Simulation summary

YbAlO₃ perovskite / r2SCAN meta-GGA / shear modulus: 126 GPa / Young's modulus: 316 GPa / Poisson ratio: 0.26 / density: 8.27 g/cm³ / hydrostatic bulk modulus: 217 GPa / universal anisotropy index: 0.23